Computed values

r2SCAN + spin-orbit coupling gives sodium hexanitroiridate(III) (space group R-3m, no. 166) a r2SCAN gap with the coupling of 2.95 eV.
r2SCAN + spin-orbit coupling predicts that Ba4N2ICl (space group R-3m, no. 166) has a r2SCAN gap with the coupling of 1.25 eV.
r2SCAN + spin-orbit coupling gives C5H7Br3N2 (space group P2_1/c, no. 14) a r2SCAN gap with the coupling of 4.22 eV.
r2SCAN + spin-orbit coupling gives K2Ac2Zr3O10 (space group I4/mmm) a r2SCAN gap with the coupling of 3.92 eV.